DFT results

r2SCAN predicts that Y2GeP (Cmcm) has a bulk modulus of 86 GPa.
r2SCAN predicts that CaNiSn3 (Cmmm) has a number of electrons in occupied 3d states per Ni atom of 9.0, a Ni 3d-band center vs. E_F (occupied states) of -1.95 eV, a number of electrons in occupied 5s states per Sn atom of 1.5, a Sn 5s-band center vs. E_F (occupied states) of -7.56 eV, a number of electrons in occupied 5p states per Sn atom of 3.0 and a Sn 5p-band center vs. E_F (occupied states) of -2.90 eV.
r2SCAN predicts that Cs2Ag2TiTe4 (C222) has an electron band mass of 0.87 m_e.
r2SCAN gives ErWB4 (Pbam) a formation energy from the elements of -0.66 eV/atom.
r2SCAN predicts that Sr2Mg6Al (C2/m) has a bulk resistivity times mean free path along the axis where the product is largest of 24.0 ×10⁻¹⁶ Ω m².
r2SCAN predicts that Pr2Pd2In (P4/mbm) (remark: metallic, and in good metals electrons carry most of the heat) has a B/G of 2.74, a longitudinal sound velocity of 3.79 km s⁻¹, a transverse sound velocity of 1.88 km s⁻¹, a Debye velocity of 2.11 km s⁻¹, a θ_D of 217 K and a minimum lattice thermal conductivity of 0.50 W m⁻¹ K⁻¹.
r2SCAN predicts that ZnInGaSe2S2 (P1) has a single-crystal elastic constant C11 of 58.3 GPa, a single-crystal elastic constant C12 of 28.2 GPa, a single-crystal elastic constant C13 of 34.8 GPa, a single-crystal elastic constant C22 of 59.9 GPa, a single-crystal elastic constant C23 of 35.0 GPa and a single-crystal elastic constant C33 of 63.1 GPa.
r²SCAN+U gives Li3V2O2(PO4)2 (P-1) a magnetic moment of 0.18 μB/atom.
Boltzmann equation in PET-MAD, on a structure that the potential relaxed and DFT didn't predicts that calcium orthogermanate (Pna2_1) (temperature: 300) has a directionally averaged lattice contribution to the thermal conductivity at 300 K (MLFF + BTE) of 2.02 W m⁻¹ K⁻¹, a highest principal lattice thermal conductivity at 300 K from the Peierls–Boltzmann equation with a machine-learned force field of 2.26 W m⁻¹ K⁻¹, a κ_L along the lowest-κ direction at 300 K (MLIP, BTE) of 1.88 W m⁻¹ K⁻¹, a κ_L,max/κ_L,min at 300 K (MLIP, BTE) of 1.20, a direction-averaged LTC in the isotopically pure limit at 300 K (MLP-based phonon BTE) of 2.02 W m⁻¹ K⁻¹ and a MLIP-BTE average phonon linewidth normalized by frequency at 300 K of 3.00 %. In experiments on Ca2GeO4 (cunyite, Pnma), the thermal conductivity is 0.03 W/(cm K) (298 K, Cr4+-doped laser crystal).
r²SCAN + SOC gives Rb2Hg2PdCl8 (C2/m) (remark: The holes are so heavy that they may hop rather than move in bands, which the calculation assumes) a 900 K conductivity-to-relaxation-time ratio (undoped) of 9.9e-05 ×10¹⁸ per Ω m s.
r2SCAN gives MnAl2 (Cmmm) an imaginary part of the interband dielectric function at 0.5 eV of 44, an imaginary part of the interband dielectric function at 0.75 eV of 49, an imaginary part of the interband dielectric function at 1 eV of 42, an imaginary part of the interband dielectric function at 1.25 eV of 37, an imaginary part of the interband dielectric function at 1.5 eV of 36 and an imaginary part of the interband dielectric function at 2 eV of 31.
r²SCAN and r²SCAN+rVV10 predicts that MgBe2Te3 (Cc) has an ω_LO,max of 470 cm-1.
r²SCAN+rVV10 gives KZnInCl4 (P2_1/m) a single-crystal elastic constant C11 of 25.2 GPa, a single-crystal elastic constant C12 of 8.5 GPa, a single-crystal elastic constant C13 of 14.6 GPa, a single-crystal elastic constant C22 of 31.8 GPa, a single-crystal elastic constant C23 of 9.6 GPa and a single-crystal elastic constant C33 of 34.1 GPa.
r²SCAN+U predicts that Cs3SrNi2F9 (P-3m1) has a theoretical E_gap of 5.26 eV.
HSE06 gives CaPtV2O8 (P-3m1) a theoretical minimum vertical gap between the valence and conduction bands of 3.54 eV, a theoretical energy gap including spin-orbit interaction of 3.37 eV and a theoretical lowest direct bandgap including spin-orbit interaction of 3.49 eV.
PET-OMAD-S (machine-learned potential) gives Ta3ZrW2 (P4/mmm) a lowest optical-branch frequency at the BZ center (negative for an imaginary mode) of 62.90 cm-1.
r2SCAN predicts that Ba2Ru2As2N (C2/m) has an orbital-resolved DOS at E_F for Ba 5d (eV⁻¹ per Ba atom) of 0.26, an orbital-resolved DOS at E_F for Ru 4d (eV⁻¹ per Ru atom) of 0.84, an orbital-resolved DOS at E_F for As 4s (eV⁻¹ per As atom) of 0.015, an orbital-resolved DOS at E_F for As 4p (eV⁻¹ per As atom) of 0.25 and an orbital-resolved DOS at E_F for N 2p (eV⁻¹ per N atom) of 0.29.
PBEsol predicts that FeNi4Zn3 (P4/mmm) (remark: without LO-TO splitting) has an ω_max(Γ) of 287 cm-1.
PET-MAD-S 1.6 (machine-learned potential) predicts that Zr3Ta2Al (Cmmm) has a bulk modulus of 103 GPa.
r²SCAN+U gives Cu4FeAl3O8 (P-3m1) a volumetric mass density of 5.24 g cm⁻³ and an E_hull (compound itself excluded from the hull) of 17 meV per atom.
r2SCAN predicts that K3RhO4 (P-1) has a number of electrons in occupied 3p states per K atom of 5.9, a K 3p-band center vs. VBM (occupied states) of -13.45 eV, a number of electrons in occupied 4d states per Rh atom of 6.7, a Rh 4d-band center vs. VBM (occupied states) of -4.37 eV, a number of electrons in occupied 2p states per O atom of 5.0 and an O 2p-band center vs. VBM (occupied states) of -3.15 eV.
r²SCAN + SOC predicts that KTiVBr6 (C2/c) has an orbital moment μ_L of Ti for b-axis magnetisation of -0.019 μ_B, an orbital moment μ_L of V for b-axis magnetisation of -0.013 μ_B, an orbital moment of Ti with magnetisation in the [1 0 0.46] direction of -0.009 μ_B and an orbital moment of V with magnetisation in the [1 0 0.46] direction of -0.014 μ_B.
r²SCAN with HSE06 band edges predicts that a N-site vacancy (V_{N}) in magnesium germanium nitride (Cm) (2a position, fractional coordinates 0.44, 0, 0.8, equilibrated with the crystal's decomposition phases) (remark: further charges may be stable) has a midgap formation energy of 1.17 eV.
HSE06 predicts that FrBiBr6 (R-3) has a theoretical minimum vertical band gap of 1.361 eV.